DFT results

[PBEsol+DMFT] rhombohedral Zr₂Ti₃Ir (space group R3̄m): electronic heat capacity coefficient γ = 16.302 mJ/(mol K²)
[PBEsol+DMFT] cubic Co₈N (space group Fm3̄m), shear strain of +3% between the [001] and [110] directions: electronic heat capacity coefficient γ = 152.73 mJ/(mol K²)
[PBEsol+DMFT] tetragonal ZrPdAg (space group I4mm): electronic heat capacity coefficient γ = 3.351 mJ/(mol K²)
[PBEsol+DMFT] orthorhombic VMoPt₁₄ (space group Imm2): electronic heat capacity coefficient γ = 64.02 mJ/(mol K²)
[PBEsol+DMFT] orthorhombic Cr₂Fe (space group Fmmm): electronic heat capacity coefficient γ = 45.87 mJ/(mol K²)
[PBEsol+DMFT] tetragonal Hf₂TiInC (space group P4/mmm): electronic heat capacity coefficient γ = 10.430 mJ/(mol K²)
[PBEsol+DMFT] rhombohedral Mg₂NiGaO₆ (space group R3), -0.5% biaxial strain parallel to (0001): electronic heat capacity coefficient γ = 9.35 mJ/(mol K²)
[PBEsol+DMFT] RuFe2ZnC (space group P4/mmm), +3.6% uniaxial strain along [001]: electronic heat capacity coefficient γ = 93.15 mJ/(mol K²)
[PBEsol+DMFT] Ta2Rh2In (space group I4/mmm): electronic heat capacity coefficient γ = 9.840 mJ/(mol K²)
[PBEsol+DMFT] VPd2Au (space group P4/mmm): electronic heat capacity coefficient γ = 12.448 mJ/(mol K²)
[PBEsol+DMFT] hexagonal Mn₃Pt (space group P6₃/mmc): electronic heat capacity coefficient γ = 6.632 mJ/(mol K²)
[PBEsol+DMFT] tetragonal ScFeSi (space group P4/nmm), (100) face, 9.7-Å-thick slab: electronic heat capacity coefficient γ = 14.967 mJ/(mol K²)
[PBEsol+DMFT] trigonal ReFeCo (space group P3m1): electronic heat capacity coefficient γ = 22.131 mJ/(mol K²)
[PBEsol+DMFT] hexagonal SrPdSb (space group P6̄m2), (112̄0) face, 9.1-Å-thick slab: electronic heat capacity coefficient γ = 5.454 mJ/(mol K²)
[PBEsol+DMFT] rhombohedral PdPt₃Se₈ (space group R3̄): electronic heat capacity coefficient γ = 14.80 mJ/(mol K²)
[PBEsol+DMFT] TiZn2Al5 (space group C2/m), -2% biaxial strain in the (010) plane: electronic heat capacity coefficient γ = 6.608 mJ/(mol K²)
[PBEsol+DMFT] hexagonal IrNi₅ (space group P6̄2m), +0.75% biaxial strain parallel to (0001): electronic heat capacity coefficient γ = 53.202 mJ/(mol K²)
[PBEsol+DMFT] monoclinic Sc₃RhGaAl₂SnGe (space group Pm): electronic heat capacity coefficient γ = 7.191 mJ/(mol K²)
[PBEsol+DMFT] cubic Pd₃InC (space group Pm3̄m): electronic heat capacity coefficient γ = 4.285 mJ/(mol K²)
[PBEsol+DMFT] tetragonal SrCuRhSb₂ (space group P4/nmm), (100) face, 9.1-Å-thick slab: electronic heat capacity coefficient γ = 6.975 mJ/(mol K²)
[PBEsol+DMFT] H-phase Ti₂AlN: electronic heat capacity coefficient γ = 5.592 mJ/(mol K²) [experiment: Sommerfeld coefficient = 5.92 mJ/(mol K²) (MAX phase, low-temperature heat capacity)]
[PBEsol+DMFT] tetragonal Sc₄CoAg₃ (space group P4/mmm), ε_[001] = +2.4%, uniaxial: electronic heat capacity coefficient γ = 17.840 mJ/(mol K²)
[PBEsol+DMFT] triclinic Sc₄Cr₂MnReC₂Si₄ (space group P1): electronic heat capacity coefficient γ = 24.08 mJ/(mol K²)
[PBEsol+DMFT] tetragonal Pb₂CuO₄ (space group I4/mmm): electronic heat capacity coefficient γ = 5.803 mJ/(mol K²)